DFT results

Compound; Space group; Theory; Remark; Result
L10 TiRh; -; SCAN; -; "unit-cell volume (2 atoms) 29.29 Å³; volume per atom 14.65 Å³"
Er(OH)Se; P2₁3; r2SCAN+rVV10; -; volume of the conventional unit cell (16 atoms) 240.2 Å³
La₂GaFeO₆; R-3; DFT (PBEsol); not the ground state; "unit cell volume (hexagonal axes) 355.3 Å³; number of atoms in the cell 30; volume per atom 11.84 Å³"
SnGe₂O₆; C2/c; r2SCAN meta-GGA; -; unit cell volume (36 atoms) 478.4 Å³
Pd₂Rh₂Cu; Cmcm; HSE06 hybrid DFT; -; conventional cell volume (Z = 4) 275.3 Å³
delafossite silver indium oxide; -; ωB97X; -; "unit cell volume (hexagonal axes) 180.0 Å³; number of atoms in the cell 12; volume per atom 15.00 Å³"
B₃NP₂; Imm2; r2SCAN meta-GGA; -; unit cell volume (12 atoms) 115.4 Å³
Y₂InN₃; C2/c; DFT (PBE); -; "unit cell volume 341.7 Å³; number of formula units Z 4"
Cs₂MnS₂; Ibam; r2SCAN meta-GGA; not the ground state; "conventional cell volume 668.2 Å³; number of atoms in the cell 20"
Ru₃Ge; Fm-3m; GAM; -; cell volume V (16 atoms) 225.8 Å³
ordered AlSb₀.₂₅As₀.₇₅; Amm2; r2SCAN meta-GGA; -; "cell volume V (16 atoms) 391.5 Å³; volume per atom 24.47 Å³"
WMo₂O₈; P-3m1; rev-vdW-DF2; -; unit-cell volume (Z = 1) 171.2 Å³
NbMoO₄; C2/m; r2SCAN meta-GGA; -; "conventional cell volume (Z = 4) 274.0 Å³; volume per atom 11.42 Å³"
CrHfCN; Cm; MACE-MPA-0 (machine-learned potential); -; "volume of the unit cell 79.99 Å³; number of formula units Z 2"
Zr₂Se; P6₃/mmc; HISS; -; "volume of the conventional unit cell 129.3 Å³; number of atoms in the cell 6"
ordered Sn₀.₅Ge₀.₂₅Si₀.₂₅; P-4m2; PET-OMat-S (machine-learned potential); -; "cell volume 116.0 Å³; number of atoms in the cell 4; volume per atom 29.01 Å³"
Ag4BC; P4/mmm; HISS; -; "cell volume 87.68 Å³; number of formula units Z 1"
Mg₃MnTe₄; P-3m1; r2SCANh; -; "unit cell volume (8 atoms) 208.5 Å³; volume per atom 26.06 Å³"
Sr₃Mn₂P₄; C2/c; DFT (PBE); -; "unit cell volume (Z = 4) 851.0 Å³; volume per atom 23.64 Å³"
MgCdHgSnO4; Cm; r2SCAN meta-GGA; -; conventional cell volume (16 atoms) 238.5 Å³
Mo₂NbGe₆; C222; DFT-LDA; -; unit cell volume (18 atoms) 270.8 Å³
Ru₂PtNiAl₄; P4mm; mBEEF; -; "unit cell volume 103.6 Å³; number of atoms in the cell 8; volume per atom 12.94 Å³"
KNaSbH; P3m1; r2SCAN+D3(BJ)-ATM; -; "volume of the unit cell 113.6 Å³; number of formula units Z 1"
La₄Au₂O; I4/mmm; r2SCAN meta-GGA; -; "cell volume V 379.4 Å³; number of formula units Z 2"
Cs₄NaPb(N₃)S₃; P1; r2SCAN meta-GGA; -; "volume of the conventional unit cell (Z = 1) 378.7 Å³; volume per atom 31.56 Å³"
Ba₆PtP₂; C2/m; r2SCAN+rVV10; -; conventional cell volume (Z = 2) 866.5 Å³
tausonite (strontium titanium trioxide); -; DFT-LDA; -; "unit cell volume 57.60 Å³; number of formula units Z 1"
CsYSeS; P2₁/m; r2SCAN meta-GGA; -; "cell volume 246.8 Å³; number of atoms in the cell 8; volume per atom 30.85 Å³"
In₂CN₂O₂; P-3m1; r2SCAN meta-GGA; -; "unit-cell volume 87.77 Å³; number of formula units Z 1; volume per atom 12.54 Å³"
Mg₂AuAg; Fm-3m; vdW-DF2; -; conventional cell volume (16 atoms) 310.0 Å³
HgCd₇S₆Te₂; P3m1; Stillinger-Weber (force field); -; "volume of the unit cell 430.5 Å³; number of formula units Z 1"
Li₂SiS₃; Cc; r2SCAN+rVV10; -; cell volume V (24 atoms) 460.1 Å³